{"compound": "Fe2PrSrO5F", "space_group": "No. 44", "method": "r2SCAN meta-GGA", "unit cell volume [Å³]": 243.2, "number of atoms in the cell": 20}
{"compound": "Cs2HgNi2S4", "space_group": "Fmmm", "method": "r2SCAN meta-GGA", "volume of the conventional unit cell (Z = 4) [Å³]": 983.9}
{"compound": "Cd3ZnTe4", "space_group": "No. 156", "method": "r2SCAN+D3(BJ)-ATM", "conventional cell volume [Å³]": 264.7, "number of formula units Z": 1}
{"compound": "IrTiSc", "space_group": "No. 189", "method": "HSE03", "cell volume (9 atoms) [Å³]": 162.6}